{"formula": "ZnIn2Se4", "sg": "P-42m", "case": "at 600 K", "xc": "r²SCAN+rVV10", "cutoff frequency for 50% of the phonon heat transport [1/cm]": 38, "cutoff frequency for 90% of the phonon heat transport [1/cm]": 72}
{"formula": "orthorhombic intermetallic Hf₂ZnGa", "sg": "Amm2", "xc": "PET-OMat-S (machine-learned potential)", "remark": "without LO-TO splitting", "highest phonon wavenumber at q = 0 (without LO–TO splitting) [1/cm]": 237}
{"formula": "orthorhombic silver chromium hafnium sulfide (AgCrHfS₄)", "sg": "Imma", "case": "(110) surface, a half-occupied layer of Ag termination above S", "xc": "r2SCAN meta-GGA", "mean in-plane tensile surface stress [N/m]": 0.4}
{"formula": "trigonal rubidium silver lead fluoride (RbAgPbF₆)", "sg": "P312", "xc": "SevenNet-0 (machine-learned potential)", "remark": "without LO-TO splitting", "highest phonon wavenumber at q = 0 (without LO–TO splitting) [1/cm]": 406}
{"formula": "hexagonal MoSe₂ (0001)/trigonal Ba₅Ta₄O₁₅ (0001) junction", "xc": "r²SCAN+rVV10", "work per unit area to separate the interface into two free surfaces [J m-2]": 0.383, "minimum atom–atom distance between film and substrate [Å]": 3.46, "interfacial dipole [eV]": 0.407}
{"formula": "orthorhombic intermetallic MgPt₂In", "sg": "Pmm2", "xc": "BLYP", "formation enthalpy [eV atom⁻¹]": -0.7}
{"formula": "monoclinic magnesium cobalt manganese oxide (MgCoMnO₄)", "sg": "P2/m", "xc": "r²SCAN+U", "shear elastic modulus [GPa]": 80.5, "Young modulus [GPa]": 203, "Poisson ratio": 0.26, "D_calc [g/cc]": 4.58, "bulk modulus (K) [GPa]": 138, "Ranganathan–Ostoja-Starzewski anisotropy index": 0.40}
{"formula": "monoclinic SiSe₂", "sg": "P2₁/c", "case": "As_{Si}, 4e (0.34, 0.15, 0.72)", "xc": "HSE06 hybrid DFT", "E(+1/0) - E_VBM [eV]": 1.11, "donor ionization energy (+1/0) [eV]": 1.98, "acceptor ionization energy (0/-1) [eV]": 1.65, "E_CBM - E(0/-1) [eV]": 1.44}